First-principles data

Formula, Space group, Theory, Remark, Net moment [μB per formula unit]
KNi2GeO6, Cmcm, r2SCAN+rVV10, the magnetic order is undecided, 1.0
monoclinic CuAu3Re, No. 15, HSE06, another spin order may be lower, 2.65
Ag3Au(SO4)Te, P213, r²SCAN, -, 0.00
triclinic FeH2C8O8F12, No. 2, r2SCAN+U+rVV10, -, 4.00